r²SCAN predicts that AlB2-type chromium diboride (remark: doubtful) has a cell volume V (Z = 1) of 23.56 Å³ and a volume per atom of 7.853 Å³.
r²SCAN gives GeSiO4 (C2221) a cell volume V (24 atoms) of 344.0 Å³.